Q: What does r²SCAN+rVV10 give for the 119Sn Mössbauer spectrum of Sn2Y4K2S11 (P4/ncc, no. 130)?
A: The isomer shift against CaSnO3 or SnO2 (Sn) is 1.32 mm/s, the quadrupole splitting (Sn) is -0.65 mm/s, the field gradient Vzz (Sn) is 7.39 ×10²¹ V/m² and the field gradient's asymmetry (Sn) is 0.62.